When N$_{6}$Ta$_{4}$Ti [No. 182] (gap: HSE06, wavelength: 248, period: 100, width: 30, height: 150) is calculated with Meep, on PBEsol, the wire-grid extinction ratio at 248 nm is 46.1 dB and the wire-grid transmittance at 248 nm is 40 %. We ran an index that was given by hand on Bi$_{2}$O$_{2}$Se (bismuth oxyselenide) [No. 139] (gap: HSE06, wavelength: 248, period: 100, width: 30, height: 150) (remark: a lower bound, with an index that was given by hand) and found that its wire-grid extinction ratio at 248 nm is 66.1 dB.